Computed values

crystal  space group  theory  result
trigonal Ge2O6Sb  P-31m  r2SCAN+rVV10  crystal density 6.29 g/cm^3; formation energy with respect to competing phases 125 meV/atom; atomisation energy per atom 4.74 eV per atom; density of states at the Fermi level 0.19 per eV per atom
orthorhombic CaCoLaRh  Amm2  PBEsol  crystal density 6.249 g/cm^3; mean nearest-neighbour (NN) spacing 2.598 Å; lattice constant a 4.241 Å; cell parameter along the b axis 4.263 Å; unit cell dimension c 10.02 Å; average distance from the Co site to its 2 nearest neighbors 2.323 Å